Computed values

* Ba2Zn2GaGe (Pmmn): r²SCAN average volume per atom 28.3 Å^3/atom
* C2 Mo1 (P6/mmm, no. 191), using the MoB2 cell parameters: GGA-PBE D(E) averaged from about 0.2 eV below to about 0.2 eV above E_F 0.704 states/eV per atom, Fermi-surface average of v_F 5.814 10⁵ m/s
* Rb2PdSe2 (Immm): r2SCAN+rVV10 density 5.02 g/cm^3, formation energy with respect to competing phases -53 meV atom⁻¹, energy of cohesion 3.35 eV atom⁻¹
* Ca6La2O9 (P-31m): HSE calculated minimum direct band gap 5.31 eV
* wurtzite AlN, -0.75% strain applied along the [11-20] axis: GGA-PBEsol mean transverse normal strain 0.189 %
* spinel MgRh2O4 (Fd-3m): r²SCAN r2SCAN electronic dielectric constant 6.08
* rock-salt SnAs (Fm-3m, no. 225): r²SCAN D(E) averaged from about 0.2 eV below to about 0.2 eV above E_F 0.308 states/eV per atom, Fermi-surface average of v_F 15.06 10⁵ m/s, unscreened plasma energy averaged over polarisation directions 8.791 eV, product of resistivity and electron mean free path, averaged over directions 9.647 10⁻¹⁶ Ω m²
* H1 Nb3 Sn1 (P42/mmc, no. 131): r²SCAN density 8.57 g/cm^3, formation energy with respect to competing phases -48 meV atom⁻¹, energy of cohesion 5.29 eV atom⁻¹, DOS at the Fermi level 0.28 per eV per atom
* O7 Sb1 Y3 (Cmcm, no. 63): r²SCAN ΔH_f -3.25 eV atom⁻¹
* Cs2 Hg1 (Fm-3m, no. 225): GGA-PBE average volume per atom 70.2 Å^3/atom
* TlSe-type TlInSe2: r2SCAN+rVV10 K_0 32 GPa
* PbLuCuSe3 (Cmcm): r²SCAN ΔH_f -1.14 eV atom⁻¹